Sr8S2TeSe5 (space group Immm) / MACE-MPA-0+D3(BJ) (machine-learned potential) / formation energy: -2.13 eV/atom